Formula; Space group; System; Functional; Remark; Result
ScZr2Cu; I4/mmm; -; DFT-r2SCAN; -; "principal component of the electric field gradient at the scandium site -0.05 ×10²¹ V/m²; Sc quadrupolar asymmetry parameter η_Q 0.00; Sc NQCC (absolute value) 0.270 MHz; highest ν_NQR(Sc) 0.058 MHz; principal component of the electric field gradient at the copper site -2.17 ×10²¹ V/m²; Cu quadrupolar asymmetry parameter η_Q 0.00"
yttrium bismuth arsenide (Y4Bi3As); Cmmm; -; r2SCAN+rVV10; -; "ε_2 at 3 eV excluding the intraband (Drude) term 14; ε_2 at 5 eV excluding the intraband (Drude) term 9.9"
SrAt2; P-3m1; -; r2SCAN+D3(BJ); -; cell volume per atom 49 A^3/atom
Ba3BiRuIrO9; Cc; -; DFT-r2SCAN; -; "calculated rate of change of the minimum vertical gap with the natural logarithm of volume -0.61 eV; normalized volume derivative of the magnetic moment, (V/M)(dM/dV) 2.00; incompressibility K 115 GPa"
SrLa2SnO6; R-3; at 300 K; DFT-r2SCAN; -; "intragrain lattice thermal conductivity along a for a grain size of 100 nm 2.5 W/m-K; lattice thermal conductivity along the b axis within a single 100 nm grain 2.5 W/m-K; κ_L along c in a single 100 nm grain 1.8 W/m-K"
La6As3P2S; C2/m; -; r2SCAN+rVV10; -; "principal component of the electric field gradient at the phosphorus site -0.28 ×10²¹ V/m²; P quadrupolar asymmetry parameter η_Q 0.92; principal component of the electric field gradient at the sulfur site 0.59 ×10²¹ V/m²; S quadrupolar asymmetry parameter η_Q 0.65; S NQCC (absolute value) 0.989 MHz; highest ν_NQR(S) 0.529 MHz"
B-Ta2O5; C2/c; Au on Ta's site; r2SCAN with HSE06 band edges; -; "triple acceptor level (3-/2-) above E_v 3.18 eV; triple acceptor level (3-/2-) below E_c 1.51 eV; transition level (4-/3-) above E_v 3.29 eV; transition level (4-/3-) below E_c 1.40 eV"
cubic LaPd3 (100) on half-Heusler YNiSb (100); -; -; r2SCAN+rVV10; -; "shortest film–substrate distance 2.48 Å; dipole-induced potential shift at the interface 1.33 eV"
(100) MnOF2 surface; P2_1/c; O termination above O, from the bulk band edges; DFT-r2SCAN; -; VBM depth below vacuum 6.5 eV
Nd2O2Te; I4/mmm; -; DFT-r2SCAN; -; "conduction-band Fröhlich electron–phonon coupling constant 4.08; electron-polaron binding energy E_b 146 meV; Fröhlich coupling constant α for holes 2.02; h⁺ polaron binding energy 70 meV; hole-polaron mass m_pol 0.91 m₀"
C11H10CuN4O5; P-1; -; r2SCAN+rVV10; -; "E_hull 182 meV per atom; atomization energy per atom 5.07 eV per atom; ρ 1.99 g/cm3"
lithium thallium neptunium fluoride (LiTlNpF6); P-31c; -; r2SCAN+U; -; "unsigned on-site spin magnetic moment (Np, w/ SOC) 2.45 μ_B; total m_s (with SOC) 2.87 μB per formula unit"
silver bismuth phosphide (Ag4BiP10); R3m; -; DFT-r2SCAN; -; "shear modulus 25.2 GPa; Young's modulus 66.3 GPa; Poisson's ratio 0.31; ρ 5.03 g/cm3; incompressibility K 58.7 GPa; elastic anisotropy (universal index) 1.5"
barium calcium zinc oxide (BaCa2ZnO4); Cmcm; -; r2SCAN shifted to the HSE06 gap; -; "direct-transition absorption onset at α = 1 × 10⁴ cm⁻¹ 4.83 eV; calculated energy difference ΔE (absorption onset minus band gap) 0.11 eV; direct-transition absorption onset at α = 10 × 10⁴ cm⁻¹ 5.78 eV; direct optical absorption coefficient α at λ = 589 nm 0.00 per μm; ideal solar conversion efficiency of a 0.5 micron thick PV cell without phonon-assisted absorption 0.0 %"
Mg4Cu4As3P; I4mm; -; DFT-PBEsol; -; E_f -0.4 eV per atom
CaMo2O7; P21; -; DFT-r2SCAN; -; "longitudinal e_max 0.17 C/m²; largest thin-film piezoelectric coefficient e_31,f 0.19 C/m²; maximum thin-film energy harvesting figure of merit 0.8 GPa"
C15b HfNi5; -; -; DFT-HSE06; -; E_f -0.3 eV per atom
mercury cadmium sulfide (HgCd2S3); Cc; -; r2SCAN+rVV10 and r2SCAN; signs depend on the cell's orientation; "e11 coefficient 0.36 C/m²; e12 coefficient -0.37 C/m²; e13 coefficient 0.02 C/m²; e15 coefficient 0.26 C/m²; e24 coefficient 0.26 C/m²; e26 coefficient -0.35 C/m²"
(010) Fe2GeO5 surface; Pmc2_1; -; DFT-r2SCAN; -; VBM depth below vacuum 6.7 eV
scandium aluminum nitride (Sc2AlN3); I4/mmm; uniaxial [001] strain of +2.25%; DFT-PBEsol; doubtful: two programs disagree under PBEsol; lowest zone-centre optic mode frequency (negative when imaginary) 161.1 cm^-1
CaLaGa4; Imm2; -; HISS; -; "density of states N(E) averaged over approximately E_F ± 0.2 eV 0.380 states/eV per atom; Hill shear modulus 37.35 GPa; Hill Young's modulus E_H 93.01 GPa; VRH Poisson's ratio 0.245; longitudinal sound velocity v_l (polycrystalline) 4.400 km/s; shear sound speed (polycrystalline) 2.556 km/s"
ordered InSe0.75S0.25; Pmn2_1; -; r2SCAN+rVV10; -; "1L electron affinity 3.84 eV; vertical distance between the top and bottom atoms of a layer 6.68 Å; center-to-center distance between adjacent layers in the bulk 9.81 Å; shortest distance between atoms in adjacent layers 3.80 Å"
C7H14N2O4; P-1; -; r2SCAN+rVV10; -; "hole eff. mass (19° from c) 14 m₀; hole band mass in a direction inclined at 4° to [100] 39 m₀"
cesium lithium thorium oxide (Cs2Li2ThO4); C2/m; -; MACE-MPA-0 (machine-learned potential); -; K_0 43 GPa
ordered AlP0.6Sb0.4; R3m; -3% equibiaxial strain in (10-10); DFT-HSE06; -; calculated E_g 0.3 eV
Ti2GaC MAX phase; -; +2.4% [0001] uniaxial strain, lateral dimensions fixed; PET-OMAD-S (machine-learned potential); -; "strain energy 5.741 meV per atom; applied uniaxial stress (σ > 0 for tension) 5.653 GPa"
Y3Fe7Ga2 intermetallic; R-3m; -; DFT-r2SCAN; -; "intraband plasma frequency 3.23 eV; Fermi velocity v_F (rms) 3.38 ×10⁵ m/s; interconnect figure of merit ρλ 19.1 ×10⁻¹⁶ Ω m²; plasma frequency along the direction where it is lowest 2.92 eV; maximum Drude plasma frequency 3.78 eV; resistivity–mean free path product along the best axis 17.3 ×10⁻¹⁶ Ω m²"
TaNbMoAu intermetallic; F-43m; -; MACE-MPA-0 (machine-learned potential); without LO-TO splitting; ω_max(Γ) 164 cm^-1
cubic TiN (100) on defect chalcopyrite ZnAl2Se4 (100); -; -; r2SCAN+rVV10; -; "shortest film–substrate distance 2.87 Å; dipole-induced potential shift at the interface -1.29 eV"
Sc6GeS4; Cmcm; -; DFT-r2SCAN; -; "principal component of the electric field gradient at the germanium site 7.31 ×10²¹ V/m²; Ge quadrupolar asymmetry parameter η_Q 0.86; Ge NQCC (absolute value) 34.6 MHz; highest ν_NQR(Ge) 5.41 MHz"
Mg4SSe2Te; C222; -; optPBE-vdW; -; calculated E_g 2.4 eV
AlSiCN; P3m1; +3% equibiaxial strain in (11-20); DFT-r2SCAN; -; calculated lowest direct bandgap 4.065 eV